Calculated properties

Crystal  Symmetry  Method  Result
MoRh<sub>2</sub>Zn  P4/mmm  DFT (LDA)  elastic stiffness c13 205.5 GPa; elastic stiffness c33 327.1 GPa; elastic stiffness c44 161.7 GPa; isotropic Poisson ratio (VRH) 0.292; longitudinal wave velocity of the polycrystalline aggregate 6.146 km s⁻¹; polycrystalline transverse sound velocity 3.329 km s⁻¹
IrPt<sub>4</sub>Ni<sub>5</sub>  P4/mmm  DFT-PBEsol  elastic stiffness c13 208.6 GPa; elastic stiffness c33 325.9 GPa; elastic stiffness c44 143.5 GPa; maximum local spin moment 0.632 μB; isotropic Poisson ratio (VRH) 0.312; longitudinal wave velocity of the polycrystalline aggregate 4.999 km s⁻¹